- Zr2PdSi2 (C2/m): DFT-r2SCAN unit cell volume 341.6 Å³, number of formula units Z 4
- Pd2CuAu (P3m1): DFT-PBEsol unit cell volume (Z = 1) 58.04 Å³, volume per atom 14.51 Å³
- SrZn5 (F-43m): mBEEF conventional cell volume 463.1 Å³, number of formula units Z 4, volume per atom 19.29 Å³
- ordered TaGe0.25Si1.75 (P4mm): DFT-r2SCAN cell volume V (12 atoms) 176.3 Å³
- C19H15N2P (P-1): r²SCAN+rVV10 unit cell volume (74 atoms) 748.9 Å³
- Mg3Sn2S2Te3 (R3m): DFT-r2SCAN conventional cell volume (hexagonal axes) 761.5 Å³, number of atoms in the cell 30
- Ca2ZnY (P4mm): DFT-PBEsol unit cell volume (Z = 1) 120.6 Å³
- tetragonal barium titanate: DFT-PBEsol volume of the conventional unit cell 63.28 Å³, number of atoms in the cell 5, volume per atom 12.66 Å³
- PdNiGeSi (Pm): PET-OMat-S (machine-learned potential) unit cell volume 114.9 Å³, number of atoms in the cell 8, volume per atom 14.36 Å³
- Pt2SnSi2 (P63/mmc): DFT-r2SCAN unit cell volume 176.3 Å³, number of atoms in the cell 10
- vacancy-ordered double perovskite Rb2TiCl6 (Fm-3m): DFT-r2SCAN unit-cell volume 994.1 Å³, number of atoms in the cell 36, volume per atom 27.61 Å³
- MnZrF6 (Imma): DFT-r2SCAN unit cell volume 698.2 Å³, number of atoms in the cell 32
- AgInGa4Te2S2Se4 (P2): DFT-PBEsol unit cell volume (14 atoms) 357.5 Å³
- BaSrAg2PAs (Imm2): DFT-PBEsol unit cell volume 591.5 Å³, number of formula units Z 4
- zinc-blende tin carbide (F-43m): DFT-PBEsol unit cell volume 127.7 Å³, number of formula units Z 4
- SrCuScF6 (P-1): DFT-r2SCAN unit cell volume 718.7 Å³, number of formula units Z 6, volume per atom 13.31 Å³